HSE06 predicts that ordered AgGa0.5Al0.5O2(11-20) [P-3m1, no. 164] (terminated by Ag2GaAlO4 over Ag2GaAlO4, from the bulk band edges) has an E_vac − E_CBM of 3.60 eV.
r2SCAN+rVV10 predicts that the (01-111) surface of Sb2Te2S [R-3m] (ending in Te over Sb, from the bulk band edges) has an E_vac − E_CBM of 4.25 eV.
PBEsol gives ordered Ga0.75Al0.25N(010) [Cm, no. 8] (6.3 Å thin film) an E_vac − E_CBM of 3.88 eV.
HSE06 gives ordered AgTe0.5S1.5(110) [Cmc21, no. 36] (terminated by 2 S over Ag, from the bulk band edges) an E_vac − E_CBM of 3.64 eV.
HSE06 predicts that AsTeSe(51-2) [C2/m, no. 12] (terminated by As (out of AsTeSe) over TeSe (out of AsTeSe) and AsTeSe, from the bulk band edges) has an E_vac − E_CBM of 4.09 eV.
HSE06 gives the (001) surface of monoclinic LaTaO4 [P21/c] (ending in O over La, from the bulk band edges) an E_vac − E_CBM of 1.44 eV.
HSE06 gives Ti3Cu2O8(110) [C2/m, no. 12] (terminated by O over O and Cu, from the bulk band edges) an E_vac − E_CBM of 4.75 eV.
r2SCAN predicts that Ga2SrSi2O8(010) [P21/c, no. 14] (terminated by O (out of 3 O) over GaSiO2, 2 O (out of 3 O) and O, from the bulk band edges) has an E_vac − E_CBM of 3.44 eV.